Compound	Functional	Remark	Result
amorphous Te<sub>23.5</sub>O<sub>64.7</sub>Li<sub>5.9</sub>Nb<sub>5.9</sub>	r²SCAN+rVV10	a learned potential made the glass; this method failed its lab check; its conductivities tend to be low	thermal conductivity (Allen-Feldman, 100 K) 0.299 W m-1 K-1; thermal conductivity (Allen-Feldman, 150 K) 0.390 W m-1 K-1; thermal conductivity (Allen-Feldman, 200 K) 0.455 W m-1 K-1; thermal conductivity (Allen-Feldman, 250 K) 0.502 W m-1 K-1; thermal conductivity (Allen-Feldman, 400 K) 0.579 W m-1 K-1; thermal conductivity (Allen-Feldman, 500 K) 0.603 W m-1 K-1
amorphous arsenic-antimony-selenium (17 at.% As, 33 at.% Sb and 50 at.% Se)	r²SCAN+rVV10	a learned potential made the glass; this method failed its lab check; its conductivities tend to be low	thermal conductivity (Allen-Feldman, 100 K) 0.152 W m-1 K-1; thermal conductivity (Allen-Feldman, 150 K) 0.162 W m-1 K-1; thermal conductivity (Allen-Feldman, 200 K) 0.166 W m-1 K-1; thermal conductivity (Allen-Feldman, 250 K) 0.168 W m-1 K-1; thermal conductivity (Allen-Feldman, 400 K) 0.170 W m-1 K-1; thermal conductivity (Allen-Feldman, 500 K) 0.170 W m-1 K-1
amorphous Al<sub>24.3</sub>Si<sub>6</sub>Hf<sub>3.7</sub>Zr<sub>3.4</sub>O<sub>62.6</sub>	r²SCAN+rVV10	a learned potential made the glass; this method failed its lab check; its conductivities tend to be low	thermal conductivity (Allen-Feldman, 600 K) 1.34 W m-1 K-1
amorphous Hf<sub>16</sub>La<sub>13.5</sub>Ta<sub>5.2</sub>O<sub>65.3</sub>	r²SCAN+rVV10	a learned potential made the glass; this method failed its lab check; its conductivities tend to be low	thermal conductivity (Allen-Feldman, 600 K) 0.852 W m-1 K-1
amorphous La67Hf25Ta8 oxide	r²SCAN+rVV10	a learned potential made the glass; this method failed its lab check; its conductivities tend to be low	thermal conductivity (Allen-Feldman, 100 K) 0.421 W m-1 K-1; thermal conductivity (Allen-Feldman, 150 K) 0.556 W m-1 K-1; thermal conductivity (Allen-Feldman, 200 K) 0.648 W m-1 K-1; thermal conductivity (Allen-Feldman, 250 K) 0.709 W m-1 K-1; thermal conductivity (Allen-Feldman, 400 K) 0.799 W m-1 K-1; thermal conductivity (Allen-Feldman, 500 K) 0.825 W m-1 K-1
amorphous Ti<sub>17</sub>Ta<sub>11.5</sub>Al<sub>3.5</sub>O<sub>68</sub>	r²SCAN+rVV10	a learned potential made the glass; this method failed its lab check; its conductivities tend to be low	thermal conductivity (Allen-Feldman, 600 K) 1.03 W m-1 K-1
amorphous In<sub>21.7</sub>Hf<sub>9.5</sub>Al<sub>6.9</sub>O<sub>61.9</sub>	r²SCAN+rVV10	a learned potential made the glass; this method failed its lab check; its conductivities tend to be low	thermal conductivity (Allen-Feldman, 600 K) 0.871 W m-1 K-1
amorphous Si<sub>19.4</sub>O<sub>59.7</sub>Pb<sub>21</sub>	r²SCAN+rVV10	a learned potential made the glass; this method failed its lab check; its conductivities tend to be low	thermal conductivity (Allen-Feldman, 100 K) 0.236 W m-1 K-1; thermal conductivity (Allen-Feldman, 150 K) 0.300 W m-1 K-1; thermal conductivity (Allen-Feldman, 200 K) 0.344 W m-1 K-1; thermal conductivity (Allen-Feldman, 250 K) 0.376 W m-1 K-1; thermal conductivity (Allen-Feldman, 400 K) 0.431 W m-1 K-1; thermal conductivity (Allen-Feldman, 500 K) 0.451 W m-1 K-1